First-principles data

Within r2SCAN+rVV10, LiNaSi2C4 [P3m1, trigonal] is found to have a volumetric mass density of 1.70 g/cc, an energy relative to competing phases of 509 meV/atom and an E_coh of 5.08 eV atom⁻¹.